DFT results

When KLiS (P4/nmm) is calculated with PBEsol, the unit cell volume is 126.1 Å³ and the number of formula units Z is 2.
When HfSiC2 (P-4m2) is calculated with vdW-DF2, the conventional cell volume is 55.46 Å³ and the number of formula units Z is 1.
We ran r2SCAN on IrPdZn5 (P4/mmm) and found that its cell volume is 105.8 Å³ and its number of formula units Z is 1.
We ran r2SCAN on GaNi3 (Fm-3m) and found that its volume of the unit cell is 177.4 Å³, its number of formula units Z is 4 and its volume per atom is 11.09 Å³.
When Ga6InP4Sb3 (Cm) is calculated with PBEsol, the conventional cell volume is 674.6 Å³, the number of atoms in the cell is 28 and the volume per atom is 24.09 Å³.
We ran MACE-MPA-0 (machine-learned potential) on CuAuSn (I4/mmm) and found that its unit cell volume is 226.5 Å³ and its number of formula units Z is 4.
When Co2PdSi6 (I4/mmm) is calculated with SevenNet-0 (machine-learned potential), the unit cell volume (Z = 2) is 251.2 Å³.
When S3Ti (P21/m) is calculated with r2SCAN+D3(BJ), the volume of the unit cell (Z = 2) is 147.3 Å³.
We ran r2SCAN on AgAl3Ta2 (P63/mmc) and found that its unit cell volume is 189.4 Å³, its number of atoms in the cell is 12 and its volume per atom is 15.79 Å³.
We ran r2SCAN+D4 on ordered In0.5Al0.5N (Pmn21) and found that its cell volume V is 101.1 Å³, its number of atoms in the cell is 8 and its volume per atom is 12.64 Å³.
We ran GFN1-xTB (tight binding) on AlGa2InP4 (Amm2) and found that its unit cell volume is 366.6 Å³ and its number of atoms in the cell is 16.
When Cu2NiW (Pm) is calculated with r2SCAN, the unit cell volume (80 atoms) is 988.8 Å³.
We ran PBEsol on Al2CuPt (P21) and found that its conventional cell volume is 111.1 Å³, its number of atoms in the cell is 8 and its volume per atom is 13.89 Å³.
We ran HSE06 on GaN4Sc3 (I4/mmm) and found that its volume of the unit cell is 174.2 Å³ and its number of formula units Z is 2.
When Sr2SnC3 (C2/m) is calculated with r2SCAN, the conventional cell volume (120 atoms) is 2759 Å³ and the volume per atom is 22.99 Å³.
When C4HfNbTa2 (Pmm2) is calculated with r2SCAN, the cell volume (8 atoms) is 91.63 Å³.